Rb2PbCe2S6 [C2/m] | r2SCAN+rVV10 | V/N 30.9 A^3/atom
NaLa2TaO6 [P21/c] | r2SCAN | elastic constant C46 -0.9 GPa
La2Rh4AgSb3 [P-4m2] | HISS (remark: doubtful: the average over energy may be far from the value at the Fermi level itself, and can even change the other way) | electronic density of states near the Fermi level (within about 0.4 eV) 0.373 states/eV per atom
tetragonal AlGaAs2(100) [zincblende (110)]/tetragonal MgSiAs2(101) junction | r2SCAN+rVV10 with HSE06 band edges | hole barrier from AlGaAs2 into MgSiAs2 -0.215 eV | electron barrier from MgSiAs2 into AlGaAs2 -0.222 eV
Ag2CdO4 [I41/a] | r2SCAN | rms vibrational amplitude of silver along a single axis at T = 298 K 0.069 Å | rms vibrational amplitude of cadmium along a single axis at T = 298 K 0.088 Å | rms vibrational amplitude of oxygen along a single axis at T = 298 K 0.087 Å
CeIrSi2 [Cmcm] | r2SCAN | largest local spin moment inside an integration sphere 0.67 μB
ZrNiZn4 [Pmma] | r2SCAN | Zr 4d PDOS at EF (states/eV/Zr atom) 1.19 | Ni 3d PDOS at EF (states/eV/Ni atom) 0.55 | Zn 3d PDOS at EF (states/eV/Zn atom) 0.011
B-Nb2O5 [C2/c] | r2SCAN+rVV10 | ΔEf -2.94 eV atom⁻¹; vs lab value: Nb2O5 (monoclinic): formation enthalpy = -1897 kJ/mol (298 K)